Computed values

formula	symmetry	system	method	remark	result
cubic cadmium sulfide (110) on an orthorhombic ScAlN2(010) [wurtzite (10-10)] substrate	-	-	r2SCAN+rVV10 with HSE06 band edges	-	valence offset (film less substrate) -0.311 eV; conduction offset (film less substrate) -2.41 eV
tetragonal V4GaAl4	I4/mmm, no. 139	-	r²SCAN	metallic, and in good metals electrons carry most of the heat	bulk over shear modulus 1.37; longitudinal sound speed 6.73 km/s; transverse sound speed 4.09 km/s; mean sound speed 4.52 km/s; Debye temperature 549 K; minimum lattice thermal conductivity 1.4 W/(m K)
orthorhombic PrRu2B2	Fddd, no. 70	-	r²SCAN	-	unscreened plasma energy of free electrons 2.88 eV; least unscreened plasma energy over polarisations 2.18 eV; sunlight absorbed by an opaque piece 48 %; daylight through a 10 nm film 23 %; mean interband ε2 from 800 to 2500 nm 26
C5H9NO6S	P-1	-	r2SCAN+rVV10 shifted to the HSE06 gap	-	refractive index at long wavelengths 1.64; electronic permittivity 2.68; refractive index at 589 nm 1.66; birefringence at long wavelengths 0.096; birefringence at 589 nm 0.096; Abbe number 44
tetragonal Pb2MnO4	P-42_1c, no. 114	-	r2SCAN+U	-	electron mass (in the ab plane) 5.1 m_e; electron mass (along c) 2.7 m_e
tetragonal KCdAs(100) surface	P4/nmm, no. 129	4.5 Å film	HSE	-	calculated smallest direct gap 0.940 eV
Li2TiSe3	C2/m	(111) surface	r2SCAN+rVV10	-	surface energy 0.53 J/m²
tetragonal KNaMg2Sb2	P4mm, no. 99	-	r2SCAN+rVV10 shifted to the HSE06 gap	-	calculated onset above band gap 0.08 eV; onset of direct absorption at 10 per μm 2.82 eV; direct absorption at 589 nm 2.2 per μm; efficiency of an ideal solar cell 0.5 μm thick by direct absorption 25.3 %
orthorhombic AgTe2F11	Ima2, no. 46	-	r²SCAN	-	calculated least direct gap with spin-orbit coupling 1.55 eV
monoclinic potassium iron disulfide (KFeS2)	P2_1/c, no. 14	-	r²SCAN	-	energy above competing phases 16 meV/atom
LiCo5S8	F-43m	-	r²SCAN	-	mean Bader basin volume (Li) 3.3 Å³; mean Bader basin volume (Co) 9.9 Å³; mean Bader basin volume (S) 20.3 Å³
tetragonal Cs2BaNpF8	I-4m2, no. 119	-	r2SCAN shifted to the HSE06 gap	-	onset of direct absorption at 1 per μm 6.65 eV; calculated onset above band gap 2.50 eV; onset of direct absorption at 10 per μm 7.04 eV; direct absorption at 589 nm 0.00 per μm; efficiency of an ideal solar cell 0.5 μm thick by direct absorption 0.0 %